First-principles data

formula; theory; remark; result
Fm-3m HfO2 (110) covered by I4/mcm Mo5Ge3 (110); r²SCAN+rVV10; this method failed a lab check: work of separation; work of separation 1.83 J/m²
rock salt-type LiCl (110)/CoAl (110) interface; r²SCAN+rVV10; this method failed a lab check: a work of adhesion's change between two substrates; "work of separation 0.520 J/m²; work of adhesion (at most twice the metal's surface energy) 0.517 J/m²; contact angle 144 degrees"
P6/mmm YSi2(10-11) on Pm-3n Nb3Ge(100); r²SCAN+rVV10; -; "work of separation 2.99 J/m²; shortest distance across 2.42 Å; contact potential 0.43 eV"
Fm-3m Ir (111) covered by P-3m1 PtTe2 (0001); r²SCAN+rVV10; -; "work of separation 2.04 J/m²; shortest distance across 2.57 Å; contact potential -1.14 eV"
Ag(111) on LiAlO2(100) (γ-LiAlO2 structure); r²SCAN+rVV10; this method failed a lab check: a work of adhesion's change between two substrates; "work of separation 0.51 J/m²; work of adhesion (at most twice the metal's surface energy) 0.51 J/m²; contact angle 126 degrees"
R3m InSe (0001) covered by P6/mmm ScB2 (0001); r²SCAN+rVV10; this method failed a lab check: work of separation; work of separation 2.19 J/m²
Fm-3m KI (100) covered by I-42m Ag2BaGeS4 (001); r²SCAN+rVV10; -; "work of separation 0.376 J/m²; shortest distance across 3.05 Å; interface dipole 1.23 eV"
I-42d ZnCN2(110) on P-4m2 AlInAs2(100) [zincblende (110)]; r²SCAN+rVV10; -; "work of separation 0.91 J/m²; shortest distance across 1.95 Å; interface dipole 0.16 eV"
Immm V3B4(001) on Pm-3m SrTiO3(100); r²SCAN+rVV10; this method failed a lab check: work of separation; work of separation 2.61 J/m²
Imma SiB3 (110) covered by Fm-3m NaCl (100); r²SCAN+rVV10; -; "work of separation 0.334 J/m²; shortest distance across 1.91 Å; interface dipole -1.93 eV"
Im-3m W (110) covered by Pm-3m BaMoO3 (100); r²SCAN+rVV10; -; "work of separation 3.11 J/m²; shortest distance across 2.11 Å; contact potential -1.79 eV"
two-layer MoCl3; r²SCAN+rVV10; -; "work of separation 0.219 J/m²; shear stiffness 11.4 GPa/nm; gap between the layers' outermost nuclei 2.658 Å"
Cmcm ZrSi2(010) on P21/c HfO2(10-1); r²SCAN+rVV10; this method failed a lab check: work of separation; work of separation 1.48 J/m²
P6_3/mmc Zr (0001) covered by P6/mmm NbB2 (10-11); r²SCAN+rVV10; -; "work of separation 4.24 J/m²; shortest distance across 2.36 Å; contact potential 0.00205 eV"
Fm-3m CaF2 (111) covered by P6_3/mmc MoS2 (0001); r²SCAN+rVV10; -; "work of separation 0.24 J/m²; shortest distance across 3.02 Å; interface dipole 0.14 eV"
P6_3/mmc MoS2 (0001) covered by C2/c SnNb2O6 (100); r²SCAN+rVV10; -; "work of separation 0.223 J/m²; shortest distance across 3.42 Å; interface dipole -0.196 eV"